compound; space group; theory; colour CIELAB (L*); colour CIELAB (a*); colour CIELAB (b*); colour CIELAB (C*)
Sc2Zn7; Cmcm; r2SCAN meta-GGA; 83; -1; 1; 2
NaTlAu2Te2; P-3m1, no. 164; r2SCAN+rVV10; 68; -4; -5; 6
Sc2Rh3Al; Cmmm, no. 65; r2SCAN meta-GGA; 74; 2; 11; 12
Ti3Si4; Cmcm, no. 63; r2SCAN meta-GGA; 77; 2; 3; 4
La2PdPt2; Immm; r2SCAN meta-GGA; 73; -1; 1; 1
ZrPt2Zn; Fm-3m, no. 225; r2SCAN meta-GGA; 67; 16; 3; 16
Ba3CaCu; Pm-3m, no. 221; r2SCAN meta-GGA; 85; -6; 24; 25
Sr5Ir2Zn5; C2/m; r2SCAN meta-GGA; 75; 1; 2; 2
Sc4Rh12P; Im-3m, no. 229; r2SCAN meta-GGA; 78; 4; 1; 4
MoZn; P2_1/m, no. 11; r2SCAN meta-GGA; 80; 1; 1; 1
BaIrGa3; Pm-3m, no. 221; r2SCAN meta-GGA; 72; 3; -4; 5
Ba2LuReO6; Fm-3m; r2SCAN meta-GGA; 39; -4; -11; 12
Ca4Au3; R-3m, no. 166; r2SCAN meta-GGA; 87; -5; 31; 32
Nb3Rh2Pt3; Pmmm, no. 47; r2SCAN meta-GGA; 84; 0.00; 2; 2
Mg5In; P-62m; r2SCAN meta-GGA; 96; 0.00; 0.00; 0.00
Y6ScS8; Fm-3m, no. 225; r2SCAN meta-GGA; 60; 27; 56; 62
Sr2Rh3AgSn4; P-4m2, no. 115; r2SCAN meta-GGA; 80; 1; 14; 14
AgAu4Bi; F-43m, no. 216; r2SCAN meta-GGA; 78; -1; 7; 7
PuPb3; Pm-3m, no. 221; r2SCAN meta-GGA; 88; -1; 5; 5
Fe2CoNiN; P4/mmm, no. 123; r2SCAN meta-GGA; 74; 2; 4; 5
NpAu2Si2; I4/mmm, no. 139; r2SCAN meta-GGA; 76; -2; 2; 3
Mg2PdAu; P4/mmm; r2SCAN meta-GGA; 90; 2; 7; 7
Mg2TiIr5B2; P4/mbm, no. 127; r2SCAN meta-GGA; 74; 2; -1; 2
Rh2NbIn; Fm-3m; r2SCAN meta-GGA; 74; 5; -9; 10